Computed values

| Compound | Symmetry | System | Theory | Remark | Energy of cleavage [J m⁻²] |
|---|---|---|---|---|---|
| FeCoTe2 | P-4m2, tetragonal | 2D slab, 2 layers | rev-vdW-DF2 | doubtful | 0.5 |